Computed values

| Crystal | Symmetry | Functional | Result |
|---|---|---|---|
| Hf3WN4 | No. 65 | PBEsol | conventional cell volume (16 atoms) 176.1 Å³ |
| NbAgNi4 | No. 216 | HSEsol | conventional cell volume (Z = 4) 288.6 Å³ |
| heazlewoodite (trinickel disulfide) | - | PET-OMat-S (machine-learned potential) | conventional cell volume (hexagonal axes) 200.4 Å³; number of formula units Z 3 |
| CaSnN2 | R-3m | AM05 | conventional cell volume (hexagonal axes) 228.5 Å³; number of atoms in the cell 12 |